At the DFT (r2SCAN) level, MnSc2Se4 (C2/m) (T = 300 K) shows a lattice component of thermal conductivity (κ_l) of 2.9 W/(m K), a phonon thermal conductivity of the isotopically pure crystal of 2.9 W/(m K), a phonon thermal conductivity for a grain size of 100 nm of 2.2 W/(m K), a lattice thermal diffusivity α_L of 1.7 mm²/s, a C_V/V of 1.70 MJ/(m³ K) and a heat-capacity-weighted mean anharmonic linewidth relative to frequency (%) of 2.1.
At the DFT (r2SCAN) level, SrCu5P3 (Cmcm) (remark: another defect is cheaper) shows a minimum anti-site pair energy of 3.72 eV.
According to PET-MAD-S 1.6 (machine-learned potential), Ta2TiMoP4 (P3m1) has a lowest optical phonon frequency at Γ (imaginary shown as negative) of 99.42 cm⁻¹.
At the DFT (PBEsol) level, yttrium orthovanadate (I4_1/amd) shows a m_h* (harmonic average over directions) of 4.149 m_0.